DFT results

[DFT-r2SCAN] Mn4ZnC2P (P-6m2): manganese 3d occupation number per atom = 5.7, DOS-weighted average of E − E_F over occupied Mn 3d states = -3.01 eV, zinc 3d occupation number per atom = 10, DOS-weighted average of E − E_F over occupied Zn 3d states = -7.32 eV, carbon 2p occupation number per atom = 3.5, DOS-weighted average of E − E_F over occupied C 2p states = -5.15 eV
[DFT-r2SCAN] BaCa2LaIr (P4/mmm): modulus of the calcium nuclear quadrupole coupling e²Qq/h = 5.71 MHz, highest pure quadrupole resonance frequency of calcium = 1.22 MHz, La-site field-gradient asymmetry parameter = 0.00
[DFT-HSE06] hexagonal tungsten disilicide (101̄0) surface, W termination above 2 Si, from the bulk band edges: surface ionization potential (IP) = 4.05 eV
[DFT-r2SCAN] W₂Nb₃Ni (Pmmm, No. 47), in the W₂Mo₃Ni lattice: average nearest-neighbor distance ⟨d_NN⟩ = 2.565 angstrom, ⟨d⟩ from the Nb site to its 12 NNs = 2.834 angstrom
[DFT-r2SCAN] LiPbPO₄ (Pna2₁, No. 33): C44 = 44.2 GPa, C55 = 31.4 GPa, C66 = 26.3 GPa
[DFT-r2SCAN] M'-type terbium tantalate, for T = 600 K: median free path of the heat carriers = 12 nm, median phonon group velocity (heat-carrying modes) = 2.8 km s⁻¹, median τ of heat-carrying phonons = 4.2 ps
[PET-OMAD-S (machine-learned potential)] SrAg₂S₂ (I4₁/amd, No. 141): lowest optical phonon frequency at Γ (imaginary shown as negative) = 18.80 cm-1
[HSE06 with spin–orbit coupling] AgBiSnS₃ (P2₁/m, No. 11): n_i(600 K) = 9.1e+14 cm^-3, n_i(900 K) = 1e+17 cm^-3
[r2SCAN+U] BaCo₂(PO₄)₂ (R3̄, No. 148): rms thermal displacement of Ba atoms parallel to c at 298 K = 0.106 angstrom, rms thermal displacement of Ba atoms normal to the c axis at 298 K = 0.093 angstrom, rms thermal displacement of Co atoms parallel to c at 298 K = 0.092 angstrom, rms thermal displacement of Co atoms normal to the c axis at 298 K = 0.068 angstrom, rms thermal displacement of P atoms parallel to c at 298 K = 0.076 angstrom, rms thermal displacement of P atoms normal to the c axis at 298 K = 0.063 angstrom
[r2SCAN+rVV10] RaSc₂O₂ (I4/mmm, No. 139): volume = 24.8 Å^3/atom
[r2SCAN+U] CoSc₂ZrO₆ (P1, No. 1): calculated smallest direct gap = 3.22 eV
[SCAN] Ag₃Te₂ (P4mm, No. 99): volume = 24.4 Å^3/atom